Computed values

Within DFT (r2SCAN), tetragonal Nd2O2Te (neodymium oxytelluride) (space group I4/mmm) is found to have a K0 of 78 GPa.
rhombohedral CaBi(BO3)2 (space group R-3) was studied in DFT (r2SCAN), where its ∂Eg/∂p equals -0.2 meV/GPa, its calculated band gap volume deformation potential equals 0.02 eV, its calculated direct band gap deformation potential ∂Eg,dir/∂ln V equals -5.81 eV, its relative change in magnetic moment per unit volumetric strain, (dM/M)/(dV/V) equals 0.15 and its bulk modulus of elasticity equals 99.9 GPa.
monoclinic ScTiW2C3 (space group Cm) was studied in DFT (r2SCAN), where its EFG tensor eigenvalue Vzz for Sc equals 1.46 ×10²¹ V/m², its EFG asymmetry parameter η at the Sc site equals 0.21, its magnitude of e²qQ/h at the Sc site equals 7.79 MHz, its highest pure quadrupole resonance frequency of scandium equals 1.66 MHz, its EFG tensor eigenvalue Vzz for Ti equals 2.00 ×10²¹ V/m² and its EFG asymmetry parameter η at the Ti site equals 0.14.
Within PBEsol+SOC, hexagonal HfAuGa (space group P-6m2) is found to have a superconducting critical temperature Tc at μ* = 0.10 of 0.00 K and a superconducting critical temperature Tc at μ* = 0.16 of 0.00 K.
monoclinic AgGe2Sb3 (space group Cc) was studied in r2SCAN+rVV10, where its K0 equals 53 GPa.
monoclinic Pt3Sn4 (space group C2/m) was studied in DFT (r2SCAN), where its density of states at the Fermi level equals 0.30 per eV per atom.
LaAlSn (space group I41md) was studied in DFT (r2SCAN), where its ⟨V_Bader⟩(La) equals 25.5 Å³, its ⟨V_Bader⟩(Al) equals 17.3 Å³ and its ⟨V_Bader⟩(Sn) equals 38.3 Å³.
triclinic Cs2(C6HO4Cl2)2(C6H2O4Cl2)·6H2O (space group P-1) was studied in r2SCAN+rVV10, where its K0 equals 22 GPa.
tetragonal Ca2Rh3IrSb4 (space group P-4m2) was studied in DFT (r2SCAN), where its Ir atomic magnetic moment μ(Ir) equals 0.08 μB.
Within r2SCAN+rVV10, monoclinic Rb2KGaBr4 (space group P2/m) is found to have a mean Bader effective charge QB of Rb of 0.83 e, a mean Bader effective charge QB of K of 0.84 e, a mean Bader effective charge QB of Ga of 0.67 e and a mean Bader effective charge QB of Br of -0.79 e.
Within OFR2, orthorhombic V3Ru (space group Cmcm) is found to have a calculated Eg of 0.00 eV.
Within r2SCAN+rVV10, monoclinic UO2(SeO3) (uranyl selenite) (space group P21/m) is found to have an E_form of -2.23 eV atom⁻¹. When it is measured, the formation enthalpy is -1522 kJ/mol (298.15 K).